tetragonal GeLaRh (I4₁md) / PET-OMat-S (machine-learned potential) / Hill shear modulus: 11.68 GPa / VRH-averaged elastic modulus E: 33.62 GPa / elastic constant C11: 98.89 GPa / elastic constant C12: 76.85 GPa / elastic constant C13: 93.63 GPa / elastic constant C33: 133.0 GPa
monoclinic AlBa₂Te₄ (P2₁/m) / HSE06 with spin–orbit coupling / undoped Seebeck coefficient at 300 K in the density-of-states scattering model: 0 μV K⁻¹ / undoped Seebeck coefficient at 600 K in the density-of-states scattering model: 1 μV K⁻¹ / undoped Seebeck coefficient at 900 K in the density-of-states scattering model: -1 μV K⁻¹
trigonal BrCl₃Pb₂ (P3m1) / r2SCAN+rVV10 / centre of gravity of the occupied Cl 3p states with respect to the top of the valence band: -1.90 eV
monoclinic Li₂Nb₆O₂₄TiTl₁₂ (C2/m) / an independent-particle absorption spectrum (r2SCAN, shifted to HSE06's gap) / calculated absorption onset relative to the band gap: 0.30 eV / birefringence (λ = 589 nm): 0.080 / refractive index n (λ = 589 nm): 2.21
hexagonal GeSrZn (P6̄m2) / DFT-r2SCAN / average imaginary part of the interband relative permittivity (800–2500 nm): 9.0
tetragonal HfRh₃Ti₂ (P4/mmm) / DFT-r2SCAN / mean Hf Bader volume: 14.1 Å³ / mean Ti Bader volume: 9.3 Å³ / mean Rh Bader volume: 20.1 Å³
orthorhombic CdCsF₅Tl₂ (Immm) / DFT-r2SCAN / cadmium electric field gradient (Vzz): -1.64 ×10²¹ V/m² / ηQ(Cd): 0.46
K5CuO4 (C2/m) / r2SCAN-L / calculated direct band gap: 0.987 eV
monoclinic Cr₃CsK₂Te₆ (C2/m) / B3LYP / calculated Eg: 1.2 eV
tetragonal CaCl₆Sr₂ (P4₂/mnm) / DFT-HSE06 / calculated smallest direct gap: 6.74 eV / calculated Eg^SOC: 6.73 eV
orthorhombic Ir₅La₂Si₄ (Fmmm) / DFT-r2SCAN / maximum ρλ over the transport axes: 32.4 ×10⁻¹⁶ Ω m²
Zr(SO4)2 (Pnma) / DFT-r2SCAN / electron effective mass m*: 1.90 m_0